{"formula": "Al2AsSb", "sg": "R3m", "xc": "r2SCAN meta-GGA", "V/N [Å³/atom]": 26}
{"formula": "Sc4RuIr3", "sg": "I4/mmm", "case": "V_Ru[0], 32-atom cell", "xc": "r2SCAN meta-GGA", "electronic DOS in a window of about ±0.4 eV centered on the Fermi energy [states/eV per atom]": 0.318}